Simulation summary

La3Al3Ga (space group Imm2) by PET-MAD-S 1.6 (machine-learned potential) (remark: doubtful: it relaxed to a cell whose proportions differ from the given one's by over 8%) => volume of the conventional unit cell (14 atoms) 375.1 Å³, volume per atom 26.79 Å³
AgNi2Al (space group F-43m) by LAK => unit cell volume (Z = 4) 215.9 Å³
AlInN4Sc2 (space group No. 12) by PET-OMAD-S+D3(BJ) (machine-learned potential) => cell volume V 168.9 Å³, number of formula units Z 2
Nb2S5Te3W2 (space group No. 8) by PBE+D3(BJ) => conventional cell volume 490.4 Å³, number of atoms in the cell 24
Al4CuNi3 (space group No. 166) by rVV10 => unit cell volume (hexagonal axes, Z = 3) 299.6 Å³
CoCuSe4Sn (space group No. 74) by MACE-MPA-0 (machine-learned potential) => unit cell volume 590.8 Å³, number of atoms in the cell 28
PdAuZn (space group I4mm) by r2SCAN => cell volume (Z = 2) 91.20 Å³
ZrZn2Si (space group P4/mmm) by HSE06 => cell volume 63.75 Å³, number of formula units Z 1, volume per atom 15.94 Å³
zinc-blende GeSi (space group No. 216) by PBEsol => unit cell volume 171.6 Å³, number of atoms in the cell 8
Ca2Fe3O8Sc (space group No. 123) by PBE+U => unit cell volume (14 atoms) 168.8 Å³
2H-VS2 (space group P63/mmc) by r²SCAN+D3(BJ) => volume of the conventional unit cell 104.8 Å³, number of formula units Z 2
CaCl6KV (space group No. 163) by r²SCAN+U+rVV10 => cell volume V 504.4 Å³, number of formula units Z 2
CsIF6 (cesium hexafluoroiodate(V)) (space group No. 148) by LDA => unit cell volume (hexagonal axes, 24 atoms) 393.1 Å³
Ag3As11 (space group Cm) by r2SCAN => conventional cell volume (Z = 2) 699.4 Å³
NiSe (nickel(II) selenide) (space group No. 194) by r2SCAN => conventional cell volume 194.6 Å³, number of formula units Z 6, volume per atom 16.22 Å³
C3CaZr5 (space group No. 11) by r2SCAN => unit cell volume (72 atoms) 1362 Å³
Ga2In2PSb3 (space group No. 160) by PBEsol => volume of the unit cell (hexagonal axes) 705.1 Å³, number of atoms in the cell 24
MoTe4W (space group No. 8) by rVV10 => unit cell volume (12 atoms) 320.7 Å³
alpha-titanium (space group No. 194) by WC => volume of the conventional unit cell 33.42 Å³, number of atoms in the cell 2
Ge2HfTa2Ti (space group No. 107) by PET-MAD-S 1.6 (machine-learned potential) => volume of the conventional unit cell 211.9 Å³, number of atoms in the cell 12, volume per atom 17.66 Å³
C4MoTi3 (space group No. 166) by r²SCAN+SOC => volume of the conventional unit cell (hexagonal axes, Z = 3) 243.7 Å³, volume per atom 10.15 Å³
HfN2O2W (space group No. 7) by PBEsol => unit cell volume 129.3 Å³, number of formula units Z 2, volume per atom 10.78 Å³
N5Nb4V (space group No. 139) by PET-OMat-S (machine-learned potential) => cell volume (20 atoms) 213.5 Å³, volume per atom 10.68 Å³
Y3Zn2Al (space group C2/m) by SevenNet-0 (machine-learned potential) => conventional cell volume (12 atoms) 279.1 Å³
NbCo3Al2 (space group P4/mmm) by r2SCAN => volume of the conventional unit cell (Z = 1) 72.76 Å³
NbNi2Ti (space group No. 6) by r2SCAN => conventional cell volume (52 atoms) 706.2 Å³, volume per atom 13.58 Å³
PbSnTe2 (space group No. 10) by PBEsol => conventional cell volume 128.2 Å³, number of formula units Z 1
KCaP (space group P4/nmm) by PBEsol+D3(BJ) => unit cell volume 172.9 Å³, number of atoms in the cell 6
O4Rb4Th (space group No. 12) by r2SCAN => conventional cell volume (18 atoms) 414.7 Å³
C2SiV (space group No. 156) by PET-MAD-S 1.6 (machine-learned potential) => conventional cell volume (8 atoms) 87.36 Å³, volume per atom 10.92 Å³
Nb3Ru (space group No. 223) by r2SCAN => cell volume V (Z = 2) 135.9 Å³
MoNiO3 (space group No. 11) by r²SCAN+U => cell volume (80 atoms) 860.0 Å³, volume per atom 10.75 Å³